NiTmGe (space group P6<sub>3</sub>/mmc, no. 194) / GGA-PBEsol / volume of the conventional unit cell 104.3 Å³ / number of atoms in the cell 6
ZnCdS<sub>2</sub> (space group P-4m2, no. 115) / PET-OMat-S+D3(BJ) (machine-learned potential) / volume of the conventional unit cell (4 atoms) 88.66 Å³
double perovskite IrCaBa<sub>2</sub>O<sub>6</sub> / HSE06 hybrid DFT / volume of the conventional unit cell (Z = 4) 582.4 Å³ / volume per atom 14.56 Å³
Cs<sub>2</sub>Te<sub>2</sub> (space group Immm, no. 71) / r2SCAN+rVV10 / volume of the conventional unit cell (Z = 2) 432.6 Å³